Calculated properties

Crystal, Symmetry, System, Functional, Remark, Coefficient of the T-linear term in the electronic heat capacity [mJ/(mol K²)]
Hf3Zr6Ti3Fe2Se4, P31m, at 3 GPa, PBEsol+DMFT, -, 39.37
Ni₇Mg, Fm3̄m, -, PBEsol+DMFT, -, 100.56
Sc₂Pd₂Sn, R3̄m, "(0001)-oriented surface, 4.9 Å film", PBEsol+DMFT, -, 8.165
TiAuAg, I4mm, on the lattice of ScAuAg, PBEsol+DMFT, -, 10.635
RhNiPd₄, Amm2, -, PBEsol+DMFT, -, 39.744
NbSnPtS₆, P3m1, -, PBEsol+DMFT, -, 7.506
NiB, I4₁/amd, "(110)-oriented surface, 6.2 Å film", PBEsol+DMFT, -, 2.290
YNiSiN, P4/nmm, "(100)-oriented surface, 3.6 Å film", PBEsol+DMFT, -, 3.996
TiMo5, Cmmm, -, PBEsol+DMFT, -, 6.852
Ni₂Cu, P3̄m1, -, PBEsol+DMFT, -, 40.47
YFeIn, C2/m, at 8 GPa, PBEsol+DMFT, -, 13.608
ordered Zr₀.₂₅Ti₀.₇₅Te₂, R3̄m, -1.5% uniaxial strain along [1-100], PBEsol+DMFT, -, 2.439
Cu₂SiS₄, I4̄2m, -, PBEsol+DMFT, -, 15.036
Hf₂NbRh₆Zn₃, Immm, "-2.25% uniaxial strain along [010], other dimensions held", PBEsol+DMFT, -, 11.18
IrRhZnSn, F4̄3m, "(110)-oriented surface, 4.4 Å film", PBEsol+DMFT, -, 6.416
PdO₂F, C222₁, on the lattice of NiO2F, PBEsol+DMFT, -, 12.212
Ir₂Ni₈Zn, C2/m, "(100)-oriented surface, 12.2 Å film", PBEsol+DMFT, -, 91.18
Co₅Ge, P3̄m1, at 10 GPa, PBEsol+DMFT, -, 101.40
Co₂Pd₂Pt, I4mm, -, PBEsol+DMFT, -, 109.75
Nb3In, Pm-3n, at 6 GPa, PBEsol+DMFT, -, 20.224
Ru₅Ir₂Ni, R3̄m, -, PBEsol+DMFT, -, 37.656
TiNbGaAl, Pmmm, -, PBEsol+DMFT, -, 6.576
Ru2Ir9Co, P4/mmm, -, PBEsol+DMFT, -, 27.64
Mn₂AlSi₂, P3̄m1, -, PBEsol+DMFT, not the ground state, 44.290
NbMn₄P₂, P4₂/mnm, -, PBEsol+DMFT, -, 27.531
Ti₆In₂O, P3̄m1, "(101̄0)-oriented surface, 10.2 Å film", PBEsol+DMFT, -, 42.273
AgFeSnSe₄, Imma, +1% biaxial strain in the (001) plane, PBEsol+DMFT, -, 35.770
V₃Cr₃Sb₂, R32, -, PBEsol+DMFT, -, 22.168
FeAl, Imma, at 6 GPa, PBEsol+DMFT, "doubtful: the cells may differ in a second way, such as a distortion that only some of them made, so their differences needn't come from the stated change", 15.936
Ir₂CoNi, C2/m, -0.75% uniaxial strain along [100], PBEsol+DMFT, -, 32.320
CuClI, P1̄, +0.75% uniaxial strain along [100], PBEsol+DMFT, -, 2.616
SnMo₂S₈, P3̄m1, -, PBEsol+DMFT, -, 3.52